{"compound": "NpV2PoO8", "space_group": "Imm2", "method": "DFT (r2SCAN)", "NN V–O separation [Å]": 1.71, "NN Po–O separation [Å]": 2.14, "NN Np–O separation [Å]": 2.28}
{"compound": "AcTh2GeN5", "space_group": "I4/mcm", "method": "DFT (r2SCAN)", "NN Ge–N separation [Å]": 1.87, "NN Th–N separation [Å]": 2.35, "NN Ac–N separation [Å]": 2.87}
{"compound": "MnNi6Al", "space_group": "P4/mmm", "method": "DFT (r2SCAN)", "NN Ni–Al separation [Å]": 2.49, "NN Ni–Ni separation [Å]": 2.49, "NN Mn–Ni separation [Å]": 2.51}
{"compound": "CsGa3S5", "space_group": "P21/c", "method": "r2SCAN+rVV10", "NN Ga–S separation [Å]": 2.21, "NN Cs–S separation [Å]": 3.55}
{"compound": "FePd7Cu4", "space_group": "P-3m1", "method": "DFT (r2SCAN)", "NN Cu–Cu separation [Å]": 2.48, "NN Fe–Pd separation [Å]": 2.48, "NN Pd–Cu separation [Å]": 2.55}
{"compound": "C16H16O5S", "space_group": "P-1", "method": "r2SCAN+rVV10", "NN C–H separation [Å]": 1.08, "NN C–O separation [Å]": 1.22, "NN C–C separation [Å]": 1.38, "NN O–S separation [Å]": 1.43}
{"compound": "MnPd2Cu", "space_group": "Fm-3m", "method": "DFT (r2SCAN)", "NN Mn–Pd separation [Å]": 2.63, "NN Pd–Cu separation [Å]": 2.63}
{"compound": "PdSnSe4", "space_group": "C2/m", "method": "r2SCAN+rVV10", "NN Pd–Se separation [Å]": 2.53, "NN Sn–Se separation [Å]": 2.68}
{"compound": "Mn17Fe12", "space_group": "I-43m", "method": "DFT (r2SCAN)", "NN Fe–Fe separation [Å]": 2.36, "NN Mn–Fe separation [Å]": 2.52, "NN Mn–Mn separation [Å]": 2.59}
{"compound": "YAg2Zn2", "space_group": "I4/mmm", "method": "DFT (r2SCAN)", "NN Zn–Zn separation [Å]": 2.42, "NN Ag–Zn separation [Å]": 2.63, "NN Y–Zn separation [Å]": 3.15}
{"compound": "Co", "space_group": "P4132", "method": "DFT (r2SCAN)", "NN Co–Co separation [Å]": 2.29}
{"compound": "Cs3La2YTe6", "space_group": "C2/m", "method": "r2SCAN+rVV10", "NN Y–Te separation [Å]": 3.12, "NN La–Te separation [Å]": 3.24, "NN Cs–Te separation [Å]": 3.78}